First-principles data

[r2SCAN] V5Mn4Fe2 [I4/mmm]: volume of the unit cell = 284.7 Å³, number of atoms in the cell = 22
[PET-OMat-S (machine-learned potential)] BaRhGeSi2 [I4mm]: volume of the unit cell = 203.5 Å³, number of atoms in the cell = 10, volume per atom = 20.35 Å³
[r2SCAN+rVV10] C12H10Br4Hg2N4 [P-1]: volume of the unit cell (32 atoms) = 434.2 Å³
[PET-MAD-S 1.6 (machine-learned potential)] Y5ScAsS5 [P1]: volume of the unit cell (Z = 1) = 253.8 Å³
[PBEsol] Ti6Ge2Ta [P-62m]: volume of the unit cell (9 atoms) = 148.7 Å³
[PBEsol+D3(BJ)] CsKLi4AsP [Pmm2]: volume of the unit cell = 178.7 Å³, number of formula units Z = 1, volume per atom = 22.34 Å³
[r2SCAN] AgZnGaTe3 [P1]: volume of the unit cell (6 atoms) = 180.1 Å³
[r2SCAN+rVV10] Cu3MgBr5 [Cm]: volume of the unit cell = 445.5 Å³, number of formula units Z = 2
[r2SCAN+U] Mn2F3 [P-3m1]: volume of the unit cell (Z = 2) = 134.2 Å³
[SevenNet-l3i5 (machine-learned potential)] MgZn2P2 [P-3m1]: volume of the unit cell = 88.12 Å³, number of formula units Z = 1
[r2SCAN] Bi3Rh3O11 [P-3m1]: volume of the unit cell = 828.2 Å³, number of atoms in the cell = 68
[optB88-vdW] face-centered cubic iridium: volume of the unit cell = 58.64 Å³, number of atoms in the cell = 4, volume per atom = 14.66 Å³
[HISS] PbZn3S2Se2 [Pm]: volume of the unit cell (8 atoms) = 193.9 Å³
[r2SCAN] CuTa2S4 [P3m1]: volume of the unit cell = 126.6 Å³, number of atoms in the cell = 7, volume per atom = 18.08 Å³
[PBEsol] Zn4ScAlO7 [P6_3/mmc]: volume of the unit cell = 293.6 Å³, number of atoms in the cell = 26, volume per atom = 11.29 Å³
[r2SCAN] MgThN2 [R-3m]: volume of the unit cell (hexagonal axes) = 177.5 Å³, number of formula units Z = 3